Calculated properties

crystal  space group  theory  result
defect chalcopyrite zinc aluminum telluride  -  DFT (r2SCAN)  unit cell volume (Z = 2) 434.8 Å³
Ta2MoCN2  Amm2  DFT (PBEsol)  unit cell volume (12 atoms) 134.1 Å³
LiCoSn  No. 216  DFT (PBE)  unit cell volume 209.3 Å³; number of formula units Z 4
Sc<sub>2</sub>Cu<sub>3</sub>Zn  No. 164  r2SCAN+SOC  unit cell volume (6 atoms) 92.18 Å³
Nb4C3  R-3m  PET-OMat-S (machine-learned potential)  unit cell volume (hexagonal axes) 267.2 Å³; number of atoms in the cell 21
CH3F2NOS  P-1  rVV10  unit cell volume (Z = 2) 200.5 Å³
SiGeO<sub>4</sub>  No. 186  DFT (PBE)  unit cell volume 231.0 Å³; number of formula units Z 2
rhombohedral KNbO3  R3m  PET-OMat-S (machine-learned potential)  unit cell volume (hexagonal axes) 205.4 Å³; number of atoms in the cell 15
MgCuAl  No. 189  r2SCAN+SOC  unit cell volume 145.1 Å³; number of atoms in the cell 9
La<sub>2</sub>CuAgPt<sub>4</sub>Zn<sub>4</sub>  No. 10  DFT (PBEsol)  unit cell volume 210.6 Å³; number of formula units Z 1
RbBBr<sub>4</sub>  No. 31  r2SCAN+rVV10  unit cell volume (12 atoms) 387.5 Å³
C11b molybdenum digermanide  -  DFT (r2SCAN)  unit cell volume 90.30 Å³; number of formula units Z 2; volume per atom 15.05 Å³
anti-CdI2-type dititanium oxide  No. 164  DFT (PBEsol)  unit cell volume 35.67 Å³; number of atoms in the cell 3; volume per atom 11.89 Å³
GeSb<sub>2</sub>Te<sub>4</sub> (GST124)  No. 119  DFT (LDA)  unit cell volume (Z = 2) 431.2 Å³; volume per atom 30.80 Å³
MnCrF<sub>7</sub>  No. 5  r2SCAN+U+rVV10  unit cell volume (72 atoms) 802.8 Å³
NbB (niobium monoboride)  No. 62  DFT (r2SCAN)  unit cell volume (8 atoms) 91.52 Å³; volume per atom 11.44 Å³
Pb<sub>2</sub>GeTe<sub>3</sub>  No. 156  DFT (PBEsol)  unit cell volume 370.3 Å³; number of atoms in the cell 12
Pd9Au2Sn  P4/mmm  DFT (r2SCAN)  unit cell volume (12 atoms) 188.0 Å³
Sn<sub>3</sub>PtS<sub>4</sub>Se<sub>2</sub>Te<sub>2</sub>  No. 1  rev-vdW-DF2  unit cell volume (12 atoms) 303.7 Å³
TiP  P63/mmc  DFT (PBEsol)  unit cell volume (8 atoms) 122.6 Å³
Li<sub>4</sub>RhGeO<sub>6</sub>  No. 5  DFT (r2SCAN)  unit cell volume (Z = 2) 208.8 Å³; volume per atom 8.700 Å³
LaOs2B2  Fddd  r2SCAN+rVV10  unit cell volume (40 atoms) 610.8 Å³; volume per atom 15.27 Å³
BiIn3Se6  C2/m  r2SCAN+rVV10  unit cell volume (Z = 2) 548.2 Å³
Sc<sub>8</sub>AsP<sub>5</sub>Se<sub>2</sub>  No. 71  DFT (PBEsol)  unit cell volume (Z = 2) 597.3 Å³
CoAgSn<sub>6</sub>  No. 148  DFT (r2SCAN)  unit cell volume (hexagonal axes) 582.4 Å³; number of atoms in the cell 24
Rb<sub>3</sub>NpV<sub>2</sub>Se<sub>6</sub>  No. 12  r2SCAN+rVV10  unit cell volume (Z = 2) 643.9 Å³; volume per atom 26.83 Å³
CoSBr  Pmmn  vdW-DF-cx  unit cell volume (6 atoms) 116.2 Å³; volume per atom 19.37 Å³
8H-silicon carbide  -  Tersoff (force field)  unit cell volume 165.7 Å³; number of formula units Z 8
AuMg<sub>3</sub>Zn<sub>2</sub>  No. 38  DFT (PBEsol)  unit cell volume 204.8 Å³; number of atoms in the cell 12; volume per atom 17.07 Å³
ordered In<sub>0.8</sub>Ga<sub>0.2</sub>P  No. 82  hybrid DFT (HSE06)  unit cell volume (20 atoms) 490.7 Å³
La5ZnTe4  I4/m  r2SCAN+rVV10  unit cell volume (20 atoms) 662.8 Å³; volume per atom 33.14 Å³
Li<sub>2</sub>V<sub>7</sub>O<sub>9</sub>  No. 12  DFT (r2SCAN)  unit cell volume 332.6 Å³; number of atoms in the cell 36; volume per atom 9.240 Å³